Computed values

InAl7N8 (Cm); r2SCAN; theoretical electronic band gap Eg in the nonpolar reference state 2.75 eV
tin hypothiodiphosphate (Pc); r2SCAN; theoretical electronic band gap Eg in the nonpolar reference state 2.02 eV